Simulation summary

orthorhombic barium titanium phosphide Ba<sub>3</sub>TiP<sub>3</sub> (Cmce) was studied in r2SCAN+rVV10, where its magnetic moment per atom equals 0.11 μB per atom.

Within r2SCAN+rVV10, orthorhombic La<sub>4</sub>SnSe<sub>2</sub>S (Imma) is found to have a CIE L* of 63, an a* of 0.00, a b* (CIELAB color) of 5 and a colour coordinate C* (CIELAB) of 5.

CdZn4S3Te2 (R3m) (at 4 GPa) was studied in HSE12s, where its minimum optical phonon frequency ω<sub>min</sub> at the Γ point (imaginary modes negative) equals 26.13 cm⁻¹.

MgZn2P2 (P-3m1) was studied in DFT (r2SCAN), where its wavenumber of the most intense infrared band equals 254 cm⁻¹, its integrated intensity of the strongest infrared absorption band equals 1734 km/mol, its total infrared absorption intensity equals 3360 km/mol and its highest polar LO phonon frequency equals 344 cm⁻¹.

Within G0W0 from r2SCAN, hexagonal Ru<sub>3</sub>Rh intermetallic (P6<sub>3</sub>/mmc) is found to have a τ<sub>e</sub> at 2 eV (G₀W₀) of 4.5 fs, an electron IMFP at 2 eV (G0W0) of 3.17 nm, an electron IMFP at 5 eV (G0W0) of 2.0 nm, a G0W0 quasiparticle lifetime of holes 2 eV below the Fermi level of 6.9 fs and a hole IMFP at 2 eV (G0W0) of 2.4 nm.

monoclinic ordered Hf<sub>0.5</sub>Zr<sub>0.5</sub>Se<sub>3</sub> (Pm) was studied in hybrid DFT (HSE06), where its calculated smallest direct gap equals 1.32 eV, its bandgap calculated with spin–orbit coupling (SOC) equals 0.88 eV and its calculated direct band gap with SOC equals 1.26 eV.

Within r2SCAN+rVV10, monoclinic calcium silver tin telluride CaAgSn<sub>2</sub>Te<sub>4</sub> (P2/m) is found to have an unscreened Drude plasma energy of 2.55 eV, a lowest unscreened intraband plasma energy over electric-field directions of 2.25 eV, a lowest volume plasmon energy E<sub>p</sub> of 14.25 eV, a solar energy absorption of an opaque layer of 59 %, a visible light transmission (VLT) through a 10 nm film of 30 % and a width of the energy range where the principal components of Re ε differ in sign of 0.00 eV.

Within r2SCAN+rVV10 shifted to the HSE06 gap, Li4PmTm3Te8 (R-3m) (remark: 4f levels left out) is found to have a calculated absorption onset relative to the band gap of 1.15 eV, a direct absorption onset at α = 10 μm⁻¹ of 2.87 eV, a 589 nm absorption coefficient due to k-conserving transitions of 0.23 per μm and an ideal solar cell efficiency for a 0.5 μm thick absorber with direct absorption only of 9.5 %.

rhombohedral ordered AlP<sub>0.2</sub>As<sub>0.8</sub> (R-3m) (+2.4% uniaxial strain along [0001]) was studied in GFN1-xTB (tight binding), where its ΔE vs. the undeformed cell equals 1.930 meV atom⁻¹ and its stress along the uniaxial loading direction (positive for tension) equals 1.385 GPa.

Within DFT (r2SCAN), the (101) surface of Zr2Ti2C3 (C2/m) is found to have a WF of 3.47 eV.

tetragonal Pb<sub>4</sub>S<sub>2</sub>SeTe (P4mm) (+4.5% uniaxial strain along [100]) was studied in rev-vdW-DF2 (remark: doubtful: the gap is so narrow that the bands may be crossed or inverted), where its calculated minimum vertical band gap equals 0.542 eV.

monoclinic C<sub>7</sub>H<sub>5</sub>ONS (P2<sub>1</sub>) was studied in r2SCAN+rVV10, where its formation energy from the elements equals -0.10 eV/atom.

Within r2SCAN+U+rVV10, Cl6CsHoMn (No. 149) is found to have a μ_Mn (excl. 4f moments) of 4.50 μB.

Within r2SCAN+rVV10, Sr3Pd3Bi4 (I-43d) is found to have a formation energy from the elements of -0.69 eV/atom.

Within r2SCAN+U, monoclinic silver copper tin fluoride AgCu<sub>2</sub>SnF<sub>8</sub> (C2/m) is found to have a density of states at the Fermi energy of 0.51 per eV per atom.

tetragonal NbFeRh<sub>6</sub> intermetallic (P4/mmm) was studied in DFT (r2SCAN), where its unscreened Drude plasma energy equals 5.39 eV, its lowest unscreened intraband plasma energy over electric-field directions equals 5.14 eV, its lowest volume plasmon energy E<sub>p</sub> equals 9.64 eV, its −ε<sub>1</sub>/ε<sub>2</sub> at 633 nm equals 0.10, its solar energy absorption of an opaque layer equals 30 % and its visible light transmission (VLT) through a 10 nm film equals 9 %.